First-principles data

formula; symmetry; case; method; remark; result; expt.
C₂HfN₄; C2/c, No. 15; -; r2SCAN, of the electrons alone, at long wavelengths; -; "birefringence 0.806; real part of the refractive index 2.053"; -
AgFeS₂; I4̄2d, No. 122; -; r²SCAN; -; magnetic moment 0.00 μ_B/atom; -
TaNbRu2; P4/mmm; -; LDA; -; "N(E) within ~0.2 eV of EF 0.826 states/eV per atom; ⟨vF⟩ 4.212 10⁵ m/s"; -
double perovskite CaO₆ReSr₂; -; -; r²SCAN; the magnetic order is undecided; "maximum on-site magnetic moment 0.43 μ_B; spontaneous magnetization 0.08 T; modulus of the electron spin polarization P(EF) 100 %; energy of the lowest non-ferromagnetic order relative to the ferromagnetic state 2 meV per magnetic atom"; -
N₂SiZn; R3̄m, No. 166; -0.8% (0001) biaxial strain; GGA-PBEsol; -; compression modulus 267 GPa; -
InO₃Ti; Pm3̄m, No. 221; -; GGA-PBEsol; -; volume per atom 11.6 Å^3/atom; -
CaMgPoTe; I2₁2₁2₁, No. 24; -; HSEsol; -; "calculated Eg (direct) 2.87 eV; crystallographic density Dx 4.23 g/cm^3; decomposition energy ΔEd (compound minus competing phases) 168 meV/atom"; -
MoO₃; Ima2, No. 46; -; r²SCAN; -; ε∞ (r2SCAN) 7.16; MoO3 (Pnma): electronic permittivity = 5.31
Cu₉S₅; R3̄m, No. 166; -; r2SCAN+rVV10; -; "transport spin polarisation Pt (negative for minority spin) 0.0 %; rms Fermi velocity 2.90 10⁵ m/s; smallest principal value of the plasma frequency tensor 1.44 eV; ρλ 30.1 10⁻¹⁶ Ω m²; resistivity times electron mean free path along the axis where the product is smallest 23.8 10⁻¹⁶ Ω m²; resistivity scaling figure of merit ρ0 × λ (worst axis) 64.2 10⁻¹⁶ Ω m²"; -
Cu₅Lu; F4̄3m, No. 216; -; r²SCAN; -; "ħω_p (r²SCAN) 4.03 eV; ρph(77 K) from Ziman's formula with r2SCAN 4.10 μΩ-cm; temperature coefficient of resistivity (TCR) due to electron-phonon scattering at 300 K, calculated with r2SCAN 0.35 % per K; Drude relaxation time at 300 K 12.9 fs; resistivity anisotropy ρ_max/ρ_min (r2SCAN) 1; r2SCAN electron-phonon resistivity at 300 K in the lowest-resistivity direction 23.39 μΩ-cm"; -
BeCdSSe; P3m1, No. 156; -; rSCAN; -; hole eff. mass (directional harmonic avg.) 0.511 m0; -
AlB2-type B₂Mg; P6/mmm, No. 191; external pressure of 20 GPa; LDA; -; lowest optical phonon frequency at Γ (imaginary shown as negative) 420.2 1/cm; -
Cu₆KS₂; I4/mmm, No. 139; -; r2SCAN+rVV10, from the Fermi surface; -; ⟨ħω_p⟩ 3.10 eV; -
ordered Rb₀.₇₅K₁.₂₅O; P4̄3m, No. 215; -; evGW0 from PBE; -; evGW0 direct band gap 3.49 eV; -
Ga₃O₆Sc; R3, No. 146; -; r²SCAN; -; "conduction-band density of states effective mass 0.34 m0; minimum directional electron effective mass 0.33 m0; largest principal value of the conduction-band effective mass tensor 0.38 m0; vertical energy gap from the conduction band edge to the next band up 1.87 eV; hole density-of-states effective mass 10.15 m0; smallest principal effective mass of holes 2.99 m0"; -
wurtzite Si₀.₅Ge₀.₅; P6₃mc, No. 186; (0001) plane strained biaxially by -2.4%, remaining dimensions unchanged; SevenNet-0 (machine-learned potential); -; "E_strain 14.61 meV/atom; average in-plane stress (σxx + σyy)/2 (tensile > 0) -4.723 GPa"; -